Simulation summary

In$_5$Hg$_6$ (No. 123), pair: Hg In; a learned potential; cost of the cheapest exchange of two atoms by a learned potential: 0.10 eV; height of the lowest other order in a small cell by a learned potential: 3 meV per atom
half-Heusler BiCuMg, pair: Cu Mg; a learned potential; cost of the cheapest exchange of two atoms by a learned potential: 1.86 eV; height of the lowest other order in a small cell by a learned potential: 173 meV per atom